Within LDA, half-Heusler yttrium platinum antimonide is found to have a conventional cell volume of 271.0 Å³ and a number of formula units Z of 4.

Ge7Si (R3) was studied in GFN1-xTB (tight binding), where its conventional cell volume (hexagonal axes, 24 atoms) equals 533.3 Å³ and its volume per atom equals 22.22 Å³.

Within PBEsol, NbCoSi (Pnma) is found to have a conventional cell volume (Z = 4) of 156.4 Å³ and a volume per atom of 13.03 Å³.

TaW2SnSe8 (Pmm2) was studied in PBE+D3(BJ), where its conventional cell volume equals 261.2 Å³ and its number of formula units Z equals 1.

TiSeO3F2 (P21/c) was studied in r²SCAN+rVV10, where its conventional cell volume equals 765.0 Å³ and its number of atoms in the cell equals 56.

Within r²SCAN+rVV10, Ag3SbO3 (R3c) is found to have a conventional cell volume (hexagonal axes, Z = 6) of 611.9 Å³.

Within rVV10, PdTeSe4 (C2/m) is found to have a conventional cell volume of 302.5 Å³ and a number of atoms in the cell of 12.

Na2Fe2Ge2O7 (Ama2) was studied in PBE+U, where its conventional cell volume (Z = 4) equals 745.2 Å³.

BiTe2 (C2/m) was studied in PET-OMAD-S+D3(BJ) (machine-learned potential), where its conventional cell volume (Z = 8) equals 729.8 Å³.

Within r²SCAN+rVV10, NbXe8I7F56 (I4) is found to have a conventional cell volume of 2412 Å³, a number of atoms in the cell of 144 and a volume per atom of 16.75 Å³.

Within rigid-ion Morse (force field), alpha-quartz silicon dioxide is found to have a conventional cell volume of 114.1 Å³ and a number of formula units Z of 3.

Within HSE06, MgNi2Sb (Fm-3m) is found to have a conventional cell volume (Z = 4) of 227.4 Å³ and a volume per atom of 14.21 Å³.

Within r²SCANh, AlSbTe (Ima2) is found to have a conventional cell volume of 1033 Å³, a number of formula units Z of 8 and a volume per atom of 43.03 Å³.

L12 Pt3Ga (Pm-3m) was studied in mBEEF, where its conventional cell volume equals 57.79 Å³ and its number of atoms in the cell equals 4.

Cd2PtO4 (Cmmm) was studied in r2SCAN, where its conventional cell volume (Z = 2) equals 199.5 Å³.

MnPd5Ga (P4/mmm) was studied in r2SCAN, where its conventional cell volume equals 108.9 Å³ and its number of formula units Z equals 1.

Sc2AlSb3 (P-6m2) was studied in vdW-DF-cx, where its conventional cell volume (6 atoms) equals 150.3 Å³.

Within r2SCAN, MnGaB (Cmmm) is found to have a conventional cell volume of 140.0 Å³ and a number of atoms in the cell of 12.

Within PBE, CdZn3Se2Te2 (Cmm2) is found to have a conventional cell volume of 447.8 Å³, a number of formula units Z of 2 and a volume per atom of 27.99 Å³.

GaHf11N12 (R3m) was studied in PBEsol, where its conventional cell volume (hexagonal axes) equals 827.3 Å³ and its number of formula units Z equals 3.

BaPdO3 (C2/m) was studied in r2SCAN, where its conventional cell volume equals 298.8 Å³, its number of atoms in the cell equals 20 and its volume per atom equals 14.94 Å³.

Nb3Co2Al3 (P-62m) was studied in HSE06, where its conventional cell volume (8 atoms) equals 123.2 Å³.

Within r²SCAN+rVV10, BaPb2F6 (Immm) is found to have a conventional cell volume (Z = 2) of 321.7 Å³.

Within PET-MAD-S 1.6 (machine-learned potential), PZT 50/50 (P4mm) is found to have a conventional cell volume (10 atoms) of 137.4 Å³ and a volume per atom of 13.74 Å³.